DFT results

When GeAs2S2Te2 (R3m) is calculated with rev-vdW-DF2, the unit cell volume (hexagonal axes, Z = 3) is 499.0 Å³.
When B2 Mo2 Ru1 (P4/mbm, no. 127) is calculated with DFT (r2SCAN), the unit cell volume (10 atoms) is 111.0 Å³.
When NaCl-type ThC is calculated with r2SCAN+rVV10, the unit cell volume is 153.0 Å³ and the number of atoms in the cell is 8.
We ran SevenNet-l3i5 (machine-learned potential) on Ag4 Cu5 (I4/m, no. 87) and found that its unit cell volume (18 atoms) is 264.3 Å³ and its volume per atom is 14.69 Å³.
We ran r2SCAN+rVV10 on Be1 C1 N2 (R3̄m, no. 166) and found that its unit cell volume (hexagonal axes, Z = 3) is 96.72 Å³.
When Mg5 S6 Sr1 (C2/m, no. 12) is calculated with PET-OMAD-S (machine-learned potential), the unit cell volume is 453.6 Å³ and the number of atoms in the cell is 24.
We ran DFT (PBEsol) on Ag2 S3 Se1 Sn1 Sr1 (P1, no. 1) and found that its unit cell volume is 190.2 Å³ and its number of formula units Z is 1.
When Ba2SrCu3O6 (C2/m) is calculated with hybrid DFT (HSE06), the unit cell volume is 347.2 Å³ and the number of atoms in the cell is 24.
When GeSn5N8 (Pm) is calculated with PET-OMAD-S (machine-learned potential), the unit cell volume is 217.6 Å³ and the number of formula units Z is 1.
We ran vdW-DF-cx on Ge3 Se4 Sn1 (Pm, no. 6) and found that its unit cell volume is 196.4 Å³ and its number of formula units Z is 1.
We ran DFT (PBE) on hcp Nb (P63/mmc) and found that its unit cell volume (2 atoms) is 37.47 Å³.
When In4 P3 Sb1 (Cm, no. 8) is calculated with PET-MAD-S 1.6 (machine-learned potential), the unit cell volume is 445.4 Å³, the number of atoms in the cell is 16 and the volume per atom is 27.84 Å³.
We ran DFT (r2SCAN) on Al5 Ga3 (Cmmm, no. 65) and found that its unit cell volume (16 atoms) is 261.6 Å³.
When tetragonal KN₃ (I4/mcm, no. 140) is calculated with DFT (r2SCAN), the unit cell volume is 261.0 Å³ and the number of formula units Z is 4.
When LiAl(PO4)(OH) (P-1) is calculated with PBE+D3, the unit cell volume is 161.8 Å³ and the number of formula units Z is 2.
We ran MACE-MPA-0 (machine-learned potential) on Ce2 Mn1 Ru1 Si2 (P4̄m2, no. 115) and found that its unit cell volume is 117.8 Å³ and its number of formula units Z is 1.